{"formula": "La2Lu3Pd2Ag2", "sg": "I4/mmm", "case": "element: La", "xc": "PBEsol, harmonic", "ratio of upper to lower edge frequency of the lowest phonon band gap (PBEsol, 1 if no gap)": 1, "PBEsol zero-point energy [meV atom⁻¹]": 15.0, "S_vib (298 K, PBEsol) [J/(mol K)]": 453.6, "PBEsol lanthanum phonon band center [1/cm]": 62, "PBEsol ⟨F⟩ of La [N/m]": 35, "single-axis r.m.s. vibration amplitude of lanthanum at 0 K calculated with the PBEsol functional [Å]": 0.0474}
{"formula": "monoclinic Cu₃AgS₂", "sg": "P2₁", "xc": "a learned potential, quasi-harmonic to first order, at constant pressure, on a structure that the potential relaxed and DFT didn't", "Cp at 300 K (MLIP) [J/(mol K)]": 143.4}
{"formula": "trigonal NiAs₂O₆", "sg": "P3̄1m", "xc": "harmonic phonons (r²SCAN+U, with PBE+U's Born charges)", "average phonon frequency (r2SCAN+U) [1/cm]": 450, "upper limit of the r²SCAN+U phonon spectrum [1/cm]": 788, "E_ZPE (r²SCAN+U) [meV atom⁻¹]": 83.7, "phonon heat capacity at 298 K in the harmonic approximation (r2SCAN+U) [J/(mol K)]": 151.2}
{"formula": "γ-AlTi", "sg": "P4/mmm", "xc": "PBEsol", "lowest Γ-point phonon frequency excluding acoustic modes (imaginary reported as negative) [1/cm]": 270.8, "average linear CTE at 300 K [10⁻⁶/K]": 9.211, "Grüneisen parameter at 300 K": 1.388, "heat capacity at 300 K under constant pressure [J/(mol K)]": 46.12, "298.15 K entropy [J/(mol K)]": 48.26, "measured": "AlTi (δ): standard entropy 52.3 J/(mol K) (298 K); AlTi (γ, P4/mmm): linear thermal expansion coefficient 11 10⁻⁶/K (polycrystal, 300 K)"}